[SG4] RbNaSn₂Cl₆ in R3: electron band mass = 0.96 m₀